Simulation summary

* ordered Hf0.75Zr0.25O2 [#1]: G0W0 with the Bethe-Salpeter equation (from r2SCAN) (remark: estimated for the indirect exciton, with the direct one at 5.76 eV) computed optical gap by G0W0 and the Bethe-Salpeter equation 5.47 eV